DFT results

With r2SCAN, we obtain for YNi2Ir3 (P6/mmm, hexagonal) a net magnetic moment per f.u. of 0.00 Bohr magnetons.
Calculations on Mg2SeS (P-4m2, tetragonal) with r2SCAN yield a magnetic moment of 0.00 μB/formula unit.
Calculations on CdPb3Cu2O6 (P4mm, tetragonal) with rev-vdW-DF2 yield a magnetic moment per formula unit of 0.22 μB.
With r2SCAN+rVV10, we obtain for rock salt indium mononitride a magnetic moment of 0.00 μB per formula unit.
With r2SCAN+rVV10, we obtain for Zn2Sn4As5 (P-3m1, trigonal) a magnetic moment of 0.00 μB/formula unit.
With r2SCAN, we obtain for Sc2C (discandium carbide) (P-3m1, trigonal) a magnetic moment of 0.00 μB per formula unit.
Calculations on LaAgOSe (P4/nmm, tetragonal) with r2SCAN yield a total spin moment of 0.00 μB per formula unit.
With r2SCAN+rVV10, we obtain for AgP2VSe6 (C2, monoclinic) a total spin moment of 2.00 μB per formula unit.